Task: estimate the PBEsol on HSE06 bands with spin–orbit coupling result for electron transport in HfSe3 [P2_1/m].
Answer: maximum phonon energy 38 meV

Q: What does r2SCAN give for Rh5Ga6 [Immm]?
A: The maximum phonon energy is 32 meV.